DFT results

HSE06+SOC predicts that conduction-band electrons in O1-nickel(IV) oxide has a (S²σ/τ)_max at T = 300 K of 24 ×10¹⁰ W/(m K² s), a (S²σ/τ)_max at T = 600 K of 64 ×10¹⁰ W/(m K² s) and a (S²σ/τ)_max at T = 900 K of 100 ×10¹⁰ W/(m K² s).
HSE06+SOC predicts that conduction-band electrons in orthorhombic KCu2NbS4 (Ama2, orthorhombic) has a (S²σ/τ)_max at T = 300 K of 17 ×10¹⁰ W/(m K² s), a (S²σ/τ)_max at T = 600 K of 24 ×10¹⁰ W/(m K² s) and a (S²σ/τ)_max at T = 900 K of 24 ×10¹⁰ W/(m K² s).
r2SCAN+SOC predicts that holes in the valence band of tetragonal cadmium tetrahydroborate (Cd(BH4)2) (P4_2nm, tetragonal) has a (S²σ/τ)_max at T = 300 K of 27 ×10¹⁰ W/(m K² s), a (S²σ/τ)_max at T = 600 K of 51 ×10¹⁰ W/(m K² s) and a (S²σ/τ)_max at T = 900 K of 55 ×10¹⁰ W/(m K² s).
HSE06+SOC predicts that holes in the valence band of rhombohedral RbAuF6 (R-3, rhombohedral) (remark: The holes are so heavy that they may hop rather than move in bands, which the calculation assumes) has a (S²σ/τ)_max at T = 300 K of 4.9 ×10¹⁰ W/(m K² s), a (S²σ/τ)_max at T = 600 K of 3.4 ×10¹⁰ W/(m K² s) and a (S²σ/τ)_max at T = 900 K of 2.6 ×10¹⁰ W/(m K² s).
r2SCAN+SOC gives electrons in Pt3Sb (I4/mmm) (remark: The undoped crystal's own electrons and holes change the coefficient by 10 μV/K or more up to 10²¹ per cm³ at 300 K, up to 10²¹ at 600 K and up to 10²¹ at 900 K, and the second set's often at heavier doping and lower temperature too. Those values hang on the overlap, and on giving electrons and holes the same relaxation time. HSE06 gives these bands no gap) a (S²σ/τ)_max at T = 300 K of 0.24 ×10¹⁰ W/(m K² s), a (S²σ/τ)_max at T = 600 K of 0.47 ×10¹⁰ W/(m K² s) and a (S²σ/τ)_max at T = 900 K of 1.5 ×10¹⁰ W/(m K² s).
r2SCAN+SOC gives holes in the valence band of rhombohedral Ba4PdO6 (R-3c, rhombohedral) a (S²σ/τ)_max at T = 300 K of 4.6 ×10¹⁰ W/(m K² s), a (S²σ/τ)_max at T = 600 K of 12 ×10¹⁰ W/(m K² s) and a (S²σ/τ)_max at T = 900 K of 18 ×10¹⁰ W/(m K² s).
HSE06+SOC predicts that holes in NaGaCr2O8 (C2/m) has a (S²σ/τ)_max at T = 300 K of 16 ×10¹⁰ W/(m K² s), a (S²σ/τ)_max at T = 600 K of 28 ×10¹⁰ W/(m K² s) and a (S²σ/τ)_max at T = 900 K of 35 ×10¹⁰ W/(m K² s).
r2SCAN+SOC gives conduction-band electrons in orthorhombic lanthanum dititanate (La2Ti2O7) (Cmc2_1, orthorhombic) a (S²σ/τ)_max at T = 300 K of 7.7 ×10¹⁰ W/(m K² s), a (S²σ/τ)_max at T = 600 K of 18 ×10¹⁰ W/(m K² s) and a (S²σ/τ)_max at T = 900 K of 26 ×10¹⁰ W/(m K² s).
HSE06+SOC predicts that conduction-band electrons in orthorhombic SrCuScSe2S (Cmcm, orthorhombic) has a (S²σ/τ)_max at T = 300 K of 3.5 ×10¹⁰ W/(m K² s), a (S²σ/τ)_max at T = 600 K of 10 ×10¹⁰ W/(m K² s) and a (S²σ/τ)_max at T = 900 K of 19 ×10¹⁰ W/(m K² s).
r2SCAN+SOC predicts that holes in the valence band of rhombohedral barium fluorogermanate (BaGeF6) (R-3m, rhombohedral) has a (S²σ/τ)_max at T = 300 K of 8.8 ×10¹⁰ W/(m K² s), a (S²σ/τ)_max at T = 600 K of 19 ×10¹⁰ W/(m K² s) and a (S²σ/τ)_max at T = 900 K of 23 ×10¹⁰ W/(m K² s).
r2SCAN+SOC gives holes in the valence band of monoclinic AsSe2 (C2/m, monoclinic) (remark: The undoped crystal's own electrons and holes change the coefficient by 10 μV/K or more up to 10¹⁹ per cm³ at 900 K, and the second set's often at heavier doping and lower temperature too. Those values hang on the gap, and on giving electrons and holes the same relaxation time. r2SCAN usually makes a gap too narrow. HSE06 gives these bands a gap of 1.08 eV) a (S²σ/τ)_max at T = 300 K of 24 ×10¹⁰ W/(m K² s), a (S²σ/τ)_max at T = 600 K of 58 ×10¹⁰ W/(m K² s) and a (S²σ/τ)_max at T = 900 K of 89 ×10¹⁰ W/(m K² s).
HSE06+SOC gives conduction-band electrons in monoclinic Ag2CdGeTe3Se (Cm, monoclinic) a maximum power factor divided by relaxation time at 300 K with a Seebeck coefficient magnitude of at least 100 μV/K of 1.1 ×10¹⁰ W/(m K² s) and a maximum power factor divided by relaxation time at 600 K with a Seebeck coefficient magnitude of at least 100 μV/K of 9.2 ×10¹⁰ W/(m K² s).
r2SCAN+SOC gives electrons in CsNb(PO4)2 (C2/m) a (S²σ/τ)_max at T = 300 K of 10 ×10¹⁰ W/(m K² s), a (S²σ/τ)_max at T = 600 K of 22 ×10¹⁰ W/(m K² s) and a (S²σ/τ)_max at T = 900 K of 30 ×10¹⁰ W/(m K² s).
r2SCAN+SOC gives holes in the valence band of orthorhombic Y2TeS2 (Immm, orthorhombic) a (S²σ/τ)_max at T = 300 K of 18 ×10¹⁰ W/(m K² s), a (S²σ/τ)_max at T = 600 K of 34 ×10¹⁰ W/(m K² s) and a (S²σ/τ)_max at T = 900 K of 39 ×10¹⁰ W/(m K² s).
r2SCAN+SOC predicts that conduction-band electrons in hexagonal LiBaP (P6_3/mmc, hexagonal) has a (S²σ/τ)_max at T = 300 K of 15 ×10¹⁰ W/(m K² s), a (S²σ/τ)_max at T = 600 K of 43 ×10¹⁰ W/(m K² s) and a (S²σ/τ)_max at T = 900 K of 76 ×10¹⁰ W/(m K² s).
HSE06+SOC predicts that conduction-band electrons in triclinic Sr2P2TeO9 (P-1, triclinic) has a (S²σ/τ)_max at T = 300 K of 7.0 ×10¹⁰ W/(m K² s), a (S²σ/τ)_max at T = 600 K of 12 ×10¹⁰ W/(m K² s) and a (S²σ/τ)_max at T = 900 K of 15 ×10¹⁰ W/(m K² s).
HSE06+SOC predicts that conduction-band electrons in 3R-tungsten(IV) sulfide has a (S²σ/τ)_max at T = 300 K of 23 ×10¹⁰ W/(m K² s), a (S²σ/τ)_max at T = 600 K of 65 ×10¹⁰ W/(m K² s) and a (S²σ/τ)_max at T = 900 K of 110 ×10¹⁰ W/(m K² s).
HSE06+SOC predicts that holes in the valence band of perovskite caesium cadmium fluoride has a (S²σ/τ)_max at T = 300 K of 34 ×10¹⁰ W/(m K² s), a (S²σ/τ)_max at T = 600 K of 62 ×10¹⁰ W/(m K² s) and a (S²σ/τ)_max at T = 900 K of 86 ×10¹⁰ W/(m K² s).
r2SCAN+SOC gives electrons in Ba2SnSbAs (P21/m) (remark: The undoped crystal's own electrons and holes change the coefficient by 10 μV/K or more up to 10¹⁸ per cm³ at 300 K, up to 10¹⁹ at 600 K and up to 10¹⁹ at 900 K, and the second set's often at heavier doping and lower temperature too. Those values hang on the gap, and on giving electrons and holes the same relaxation time. r2SCAN usually makes a gap too narrow. HSE06 gives these bands a gap of 0.28 eV) a (S²σ/τ)_max at T = 300 K of 3.2 ×10¹⁰ W/(m K² s), a (S²σ/τ)_max at T = 600 K of 11 ×10¹⁰ W/(m K² s) and a (S²σ/τ)_max at T = 900 K of 20 ×10¹⁰ W/(m K² s).
HSE06 predicts that holes in the valence band of tetragonal DyAgTe2 (P-42_1m, tetragonal) has a (S²σ/τ)_max at T = 300 K of 8.2 ×10¹⁰ W/(m K² s), a (S²σ/τ)_max at T = 600 K of 31 ×10¹⁰ W/(m K² s) and a (S²σ/τ)_max at T = 900 K of 63 ×10¹⁰ W/(m K² s).
HSE06+SOC gives conduction-band electrons in trigonal BiRhTeO6 (P-31c, trigonal) a (S²σ/τ)_max at T = 300 K of 15 ×10¹⁰ W/(m K² s), a (S²σ/τ)_max at T = 600 K of 32 ×10¹⁰ W/(m K² s) and a (S²σ/τ)_max at T = 900 K of 40 ×10¹⁰ W/(m K² s).
r2SCAN+SOC predicts that holes in the valence band of monoclinic RhSnS (P2_1/c, monoclinic) (remark: The undoped crystal's own electrons and holes change the coefficient by 10 μV/K or more up to 10¹⁸ per cm³ at 300 K, up to 10¹⁹ at 600 K and up to 10²⁰ at 900 K, and the second set's often at heavier doping and lower temperature too. Those values hang on the gap, and on giving electrons and holes the same relaxation time. r2SCAN usually makes a gap too narrow. HSE06 gives these bands a gap of 0.53 eV) has a (S²σ/τ)_max at T = 300 K of 13 ×10¹⁰ W/(m K² s), a (S²σ/τ)_max at T = 600 K of 32 ×10¹⁰ W/(m K² s) and a (S²σ/τ)_max at T = 900 K of 47 ×10¹⁰ W/(m K² s).
HSE06+SOC gives electrons in PtP2O7 (P21/c) a maximum power factor divided by relaxation time at 300 K with a Seebeck coefficient magnitude of at least 100 μV/K of 8.5 ×10¹⁰ W/(m K² s).
r2SCAN+SOC gives conduction-band electrons in triclinic Te2O3F2 (P-1, triclinic) a (S²σ/τ)_max at T = 300 K of 11 ×10¹⁰ W/(m K² s), a (S²σ/τ)_max at T = 600 K of 28 ×10¹⁰ W/(m K² s) and a (S²σ/τ)_max at T = 900 K of 37 ×10¹⁰ W/(m K² s).
r2SCAN+SOC gives conduction-band electrons in monoclinic SnNS (P2_1/c, monoclinic) a (S²σ/τ)_max at T = 300 K of 17 ×10¹⁰ W/(m K² s) and a (S²σ/τ)_max at T = 900 K of 90 ×10¹⁰ W/(m K² s).
HSE06+SOC gives holes in the valence band of tetragonal CuGa3As2Se2 (P-4m2, tetragonal) a maximum power factor divided by relaxation time at 300 K with a Seebeck coefficient magnitude of at least 100 μV/K of 7.8 ×10¹⁰ W/(m K² s).
HSE06+SOC gives holes in the valence band of hexagonal BaGa4O7 (P6_3/m, hexagonal) a (S²σ/τ)_max at T = 300 K of 29 ×10¹⁰ W/(m K² s), a (S²σ/τ)_max at T = 600 K of 39 ×10¹⁰ W/(m K² s) and a (S²σ/τ)_max at T = 900 K of 40 ×10¹⁰ W/(m K² s).
r2SCAN+SOC gives electrons in Cu2Al2Te3Se (C2) a maximum power factor divided by relaxation time at 300 K with a Seebeck coefficient magnitude of at least 100 μV/K of 1.6 ×10¹⁰ W/(m K² s) and a maximum power factor divided by relaxation time at 600 K with a Seebeck coefficient magnitude of at least 100 μV/K of 33 ×10¹⁰ W/(m K² s).
HSE06+SOC predicts that conduction-band electrons in rhombohedral tetraaluminium tricarbide (R-3m, rhombohedral) has a (S²σ/τ)_max at T = 300 K of 18 ×10¹⁰ W/(m K² s), a (S²σ/τ)_max at T = 600 K of 44 ×10¹⁰ W/(m K² s) and a (S²σ/τ)_max at T = 900 K of 67 ×10¹⁰ W/(m K² s).
r2SCAN+SOC gives holes in the valence band of monoclinic Sr6Te3SeS2 (C2/m, monoclinic) a (S²σ/τ)_max at T = 300 K of 2.9 ×10¹⁰ W/(m K² s), a (S²σ/τ)_max at T = 600 K of 9.8 ×10¹⁰ W/(m K² s) and a (S²σ/τ)_max at T = 900 K of 18 ×10¹⁰ W/(m K² s).
r2SCAN+SOC gives holes in the valence band of orthorhombic LaSb3O9 (Cmcm, orthorhombic) a (S²σ/τ)_max at T = 300 K of 9.1 ×10¹⁰ W/(m K² s), a (S²σ/τ)_max at T = 600 K of 17 ×10¹⁰ W/(m K² s) and a (S²σ/τ)_max at T = 900 K of 22 ×10¹⁰ W/(m K² s).
r2SCAN+SOC gives conduction-band electrons in trigonal YSiTe3 (P-31m, trigonal) (remark: The undoped crystal's own electrons and holes change the coefficient by 10 μV/K or more up to 10¹⁸ per cm³ at 900 K, and the second set's often at heavier doping and lower temperature too. Those values hang on the gap, and on giving electrons and holes the same relaxation time. r2SCAN usually makes a gap too narrow. HSE06 gives these bands a gap of 1.21 eV) a (S²σ/τ)_max at T = 300 K of 9.6 ×10¹⁰ W/(m K² s), a (S²σ/τ)_max at T = 600 K of 24 ×10¹⁰ W/(m K² s) and a (S²σ/τ)_max at T = 900 K of 36 ×10¹⁰ W/(m K² s).